Q: What does PBE give for In2La8N5 (Cmmm)?
A: The magnetic moment per formula unit is 0.00 μB.